Computed values

Formula, Symmetry, Functional, Remark, Magnetic moment per formula unit [μB]
orthorhombic VCu5, No. 65, r2SCAN meta-GGA, another spin order may be lower, 2.68
tetragonal RuPt6Ni, No. 123, AM05, another spin order may be lower, 0.84
tetragonal Zr4Zn, No. 139, r2SCAN meta-GGA, -, 0.00
tetragonal Co5Li, No. 123, HSE06 hybrid DFT, another spin order may be lower, 9.68